Task: estimate the a learned potential, quasi-harmonic to first order, on a structure that the potential relaxed and DFT didn't result for Dy3Hg3Sn2 [Cmcm, No. 63].
Answer: mean linear thermal expansion at 300 K by a learned potential 15.0 10⁻⁶/K, mean Grüneisen parameter at 300 K by a learned potential 1.89, thermal pressure coefficient at 300 K by a learned potential 3.14 MPa/K, thermal expansion along a at 300 K by a learned potential 20.1 10⁻⁶/K, thermal expansion along b at 300 K by a learned potential 11.6 10⁻⁶/K and thermal expansion along c at 300 K by a learned potential 13.1 10⁻⁶/K

Task: estimate the a learned potential, quasi-harmonic to first order, on a structure that the potential relaxed and DFT didn't result for Fe3Co2B4 [Immm, No. 71].
Answer: mean linear thermal expansion at 300 K by a learned potential 7.7 10⁻⁶/K, mean linear thermal expansion from 300 to 1000 K by a learned potential 9.3 10⁻⁶/K, mean Grüneisen parameter at 300 K by a learned potential 1.32, thermal pressure coefficient at 300 K by a learned potential 4.72 MPa/K, thermal expansion along a at 300 K by a learned potential 1.3 10⁻⁶/K and thermal expansion along b at 300 K by a learned potential 7.7 10⁻⁶/K

Q: What does a learned potential, quasi-harmonic to first order, on a structure that the potential relaxed and DFT didn't give for Cs2Mo3As3 [P-6m2, No. 187]?
A: The mean linear thermal expansion at 300 K by a learned potential is 15.2 10⁻⁶/K, the mean linear thermal expansion from 300 to 1000 K by a learned potential is 15.5 10⁻⁶/K, the mean Grüneisen parameter at 300 K by a learned potential is 1.17, the thermal pressure coefficient at 300 K by a learned potential is 1.68 MPa/K, the thermal expansion along a at 300 K by a learned potential is 17.4 10⁻⁶/K and the thermal expansion along b at 300 K by a learned potential is 17.4 10⁻⁶/K.

Q: What does a learned potential, quasi-harmonic to first order, on a structure that the potential relaxed and DFT didn't give for Na2Sr2PbO5 [P-1]?
A: The mean linear thermal expansion at 300 K by a learned potential is 11.7 10⁻⁶/K, the mean linear thermal expansion from 300 to 1000 K by a learned potential is 12.9 10⁻⁶/K, the mean Grüneisen parameter at 300 K by a learned potential is 1.06 and the thermal pressure coefficient at 300 K by a learned potential is 2.51 MPa/K.